Computed values

1. rocksalt hafnium monocarbide: phonons alone in PBEsol, at 300 K electron λ_mfp(300 K) 24.2 nm
2. half-Heusler MgAuSn (F-43m): phonons alone in r²SCAN, at 300 K electron λ_mfp(300 K) 16.7 nm
3. TaVSi (Pnma): phonons alone in r²SCAN, at 300 K electron λ_mfp(300 K) 8.3 nm